Simulation summary

Compound & Space group & Case & Functional & Remark & Result & observed \\
\hline
Bi$_3$Br$_2$NaO$_4$ & Amm2 & - & r²SCAN & - & calculated density 7.38 g/cm³; formation energy with respect to competing phases -29 meV atom⁻¹; atomisation energy per atom 3.60 eV per atom & - \\
cubic AlCs$_2$F$_6$Na & Fm-3m & - & GGA-PBE & - & calculated density 4.25 g/cm³; formation energy with respect to competing phases 16 meV atom⁻¹; atomisation energy per atom 4.42 eV per atom & - \\
beta-cristobalite silica & I-42d & (110) surface plane, 8.8 Å thin film & HSEsol & - & surface electron affinity χ 4.06 eV & SiO2 (amorphous): surface electron affinity = 0.9 eV (300 K, approximate) \\
γ-titanium aluminide & - & pressurized to 5 GPa & EAM (force field) & without LO-TO splitting & highest-frequency Γ mode without LO–TO splitting 322 cm^-1 & - \\
PbF$_4$ (lead tetrafluoride) & I4/mmm & NSP calculation & r²SCAN & - & calculated density 6.40 g/cm³; atomisation energy per atom 3.31 eV per atom & PbF4 (I4/mmm): density = 6.7 g/cm³, cohesive energy = 3.02 eV per atom (heats of formation) \\
beta-arsenic telluride & R-3m & - & r2SCAN+rVV10 & - & calculated density 6.24 g/cm³; formation energy with respect to competing phases 17 meV atom⁻¹; atomisation energy per atom 2.72 eV per atom & As2Te3 (C2/m): cohesive energy = 2.64 eV per atom (heats of formation); As2Te3 (monoclinic, C2/m): density = 6 g/cm³ (single crystal, 293 K) \\
CsTlF2 & R-3m & - & r2SCAN+rVV10 & - & frequency of the lowest-lying optical mode 26 cm^-1; wavenumber span over which the real part of the dielectric function ε$_1$ is negative, within 30 to 330 cm⁻¹ 124 cm^-1 & - \\
Ti2CN & R3m & - & GGA-PBEsol & - & density of electronic states g(E) within roughly 0.2 eV on either side of the Fermi level 0.407 states/eV per atom; average electron speed at the Fermi level 4.047 10⁵ m/s; ħω_p (directional average) 4.226 eV; free-carrier plasma energy in the ab plane 4.212 eV; free-carrier plasma energy in the c direction 4.254 eV; mean ρ$_0$ × λ over crystal directions 12.48 10⁻¹⁶ Ω m² & - \\